Computed values

With r2SCAN+U, we obtain for ordered spinel lithium ferrite a net spin moment of 0.36 μB/atom. As measured, LiFe5O8 (P4332) has a saturation moment per atom of 0.34 μB (absolute saturation, 0 K).

Calculations on Rb2KTl3Cl6 (space group C2/m) with r2SCAN+rVV10 yield a Tl a-axis RMS displacement at 298 K of 0.178 Å, a root mean square displacement (RMSD) of Tl along the crystallographic b axis at 298 K of 0.177 Å, an rms thermal displacement of Tl atoms parallel to c at 298 K of 0.175 Å, a Cl a-axis RMS displacement at 298 K of 0.183 Å, a root mean square displacement (RMSD) of Cl along the crystallographic b axis at 298 K of 0.175 Å and an rms thermal displacement of Cl atoms parallel to c at 298 K of 0.175 Å.

With r2SCAN+rVV10, we obtain for ScVTe2O8 (space group P21/c) an incompressibility of 50 GPa.

With SCAN, we obtain for TaSiAs (space group P3₁12) (remark: doubtful: it includes the strain energy of another functional's geometry) an E_f of -0.19 eV/atom.

Calculations on Mg2In (space group Pmmn) with r2SCAN meta-GGA yield an electric field gradient V_zz at In of 11.5 ×10²¹ V/m², an EFG asymmetry parameter η at the In site of 0.46, a magnitude of e²qQ/h at the In site of 214 MHz and a highest NQR transition frequency for In of 35.0 MHz.

Calculations on Mg₂Ge₂As₃P (space group C2) with r2SCAN meta-GGA yield a high-frequency dielectric constant ε_∞ of 9.58, a lattice contribution to the static dielectric constant of 2.15, a RI of 3.09, a birefringence of 0.137, a reflectivity below the band gap of 0.262 and an electronic polarizability of 33.9 Å³ per formula unit.

With HSE06 hybrid DFT, we obtain for intermetallic ZrFeIrAl (space group F4̄3m) a calculated smallest direct band-gap energy E_g,dir of 1.65 eV, a calculated E_g^SOC of 1.52 eV and a calculated minimum direct band gap with spin-orbit coupling of 1.56 eV.

With r2SCAN + SOC, we obtain for intermetallic VRhIrGa (space group I4̄m2) an E_MCA of 0.12 meV per magnetic atom and a spin contribution to the magnetization of 0.10 T.

Calculations on La₂ScAlO₆ (lanthanum scandium aluminum oxide) (space group P2₁/c) with r2SCAN meta-GGA yield an energy above the convex hull of 17 meV/atom, a cohesive energy (E_coh) of 6.96 eV/atom and a ρ of 6.12 g/cm^3.

With TASK, we obtain for Sr₄Hf₃O₁₀ (strontium hafnium oxide) (space group I4/mmm) (10 GPa) a CBM effective mass of 0.50 mₑ.

Calculations on intermetallic SrPdGa (space group Pnma) with r2SCAN meta-GGA yield a bare intraband plasma frequency ħω_p of 3.62 eV, a minimum unscreened ħω_p over polarizations of 3.13 eV, a lowest plasmon energy ħω_pl of 11.99 eV, a plasmonic figure of merit −ε′/ε″ at 633 nm of 0.31, an α_s (opaque sample) of 40 % and a visible light transmittance of a 10 nm film of 34 %.

With HISS, we obtain for the (100) facet of Ni₃Ge (nickel germanide) (space group I4/mmm) (slab thickness = 5.4 Å) a density of states N(E) averaged over approximately E_F ± 0.2 eV of 0.329 states/eV per atom.

With r2SCAN + SOC, we obtain for half-Heusler MnIrSb (space group F-43m) a spin contribution to the magnetization of 0.71 T. Experimentally, MnIrSb (F-43m) has a saturation moment per atom of 1.27 μB (C1_b half-Heusler).

Calculations on C₃H₁₄N₂O₁₁S₂U (space group P1̄) with r2SCAN+rVV10 yield a density of states effective mass for electrons of 45 mₑ, a conduction-band effective DOS at 300 K of 7.7e+21 cm⁻³, an energy difference between the first and second conduction bands of 0.00 eV, a m_h of 9.5 mₑ, a m*_DOS,h of 9.2 mₑ and an effective DOS N_v (T = 300 K) of 7e+20 cm⁻³.

Calculations on the (100) facet of Cu₃NbPo₄ (space group P4̄3m) with r2SCAN+rVV10 yield a specific surface energy of 0.52 J m-2.

Calculations on ordered Sr₀.₅Ca₀.₅S (space group P4/nmm) with r2SCAN and r2SCAN+rVV10 yield a highest polar LO phonon frequency of 344 cm^-1.